First-principles data

When Sn2SrAs2 in R-3m, #166 is calculated with r2SCAN with spin–orbit coupling (remark: The undoped crystal's own electrons and holes change the coefficient by 10 μV/K or more up to 10¹⁹ per cm³ at 300 K, up to 10²⁰ at 600 K and up to 10²⁰ at 900 K, and the second set's often at heavier doping and lower temperature too. Those values, of which some even have their sign reversed, hang on the gap, and on giving electrons and holes the same relaxation time. r2SCAN usually makes a gap too narrow. HSE06 gives these bands a gap of 0.03 eV), the equilibrium electron-hole pair density of the undoped crystal at 300 K is 4e+18 per cm³, the equilibrium electron-hole pair density of the undoped crystal at 600 K is 2.2e+19 per cm³ and the equilibrium electron-hole pair density of the undoped crystal at 900 K is 5.3e+19 per cm³.
We ran r2SCAN on YbZr2F11 in Ibam and found that its NN Zr–F separation is 2.04 Å and its NN Yb–F separation is 2.24 Å.
When beta1-ZnNi in P4/mmm, #123 is calculated with r2SCAN, the density of states at the Fermi level is 0.45 per eV per atom.
When SnBiLiS4 in P4/nnc, #126 is calculated with r2SCAN+rVV10, the E_form is -0.62 eV/atom.
We ran optPBE-vdW on a neutral nickel monovacancy (VNi) in Al5Ni2CoRu2 in P4/mmm, #123 (periodic cell with 40 atoms) (remark: doubtful) and found that its net spin magnetisation per cell is 1.696 μB.
When substitutional oxygen on the fluorine site (OF) in BaTiF6 (barium hexafluorotitanate) in R-3m, #166 is calculated with r2SCAN with HSE06 band edges, the acceptor level (0/-1) above E_v is 3.48 eV and the acceptor level (0/-1) below E_c is 3.23 eV.
We ran r2SCAN+D4 on α-gallium germanium telluride and found that its E_form is 0.08 eV/atom.
We ran r2SCAN on VCu2BiO6 in P-1, #2 and found that its valence band effective density of states N_v at 300 K is 1.4e+20 per cm³, its splitting between the top valence band and the next same-spin band is 0.00 eV and its magnitude of the VBM offset between spin channels is 0.03 eV.
We ran HSE06 with spin–orbit coupling on electrons in NbRhGe in F-43m and found that its absolute Seebeck coefficient S(T = 600 K) at doping level N = 1e+18 cm⁻³ is -523 μV K⁻¹, its absolute Seebeck coefficient S(T = 600 K) at doping level N = 1e+19 cm⁻³ is -327 μV K⁻¹, its absolute Seebeck coefficient S(T = 600 K) at doping level N = 1e+20 cm⁻³ is -150 μV K⁻¹ and its absolute Seebeck coefficient S(T = 600 K) at doping level N = 1e+21 cm⁻³ is -48 μV K⁻¹.
When ZnNb3N in Cmcm, #63 is calculated with r2SCAN, the E_form is -0.67 eV/atom.
When the (310) surface of AgWO3 in Pm-3m is calculated with r2SCAN, the work function φ is 4.29 eV.
We ran SevenNet-l3i5 (machine-learned potential) on Y2CuS3 in P-3m1, #164 and found that its lowest q = 0 optical phonon frequency ν_opt (minus sign if imaginary) is -121.9 1/cm.
We ran r2SCAN+rVV10 on SnHfO3 in R-3, #148 and found that its highest phonon frequency ω_max is 693 1/cm, its mean phonon frequency is 312 1/cm, its Debye temperature from the mean phonon frequency is 599 K, its largest phonon band gap is 35 1/cm, its zero-point energy is 58.0 meV per atom and its specific isochoric heat capacity c_v at T = 298 K is 0.290 J/(g K).
We ran HSE06 on Al4GaSb5 in I-4, #82 and found that its theoretical band gap is 1.67 eV. When Al0.8Ga0.2Sb (alloy, F-43m) is measured, the band gap is 1.49 eV (300 K, cast ingot, p-type 8.6e17 to 2.8e18 cm-3, optical).
We ran HSE06 on Rb2SnO3 (rubidium stannate) in Cmcm, #63 and found that its theoretical minimum vertical gap between the valence and conduction bands is 4.01 eV and its bandgap calculated with spin–orbit coupling (SOC) is 4.01 eV.
When Li2Ti3Pd2AuIn3 in Imm2 is calculated with HSEsol, the high-frequency dielectric constant is 22.18, the min. optical phonon freq. (Γ point) is 75 1/cm and the highest optical phonon frequency for q → 0 including the nonanalytic term is 419 1/cm.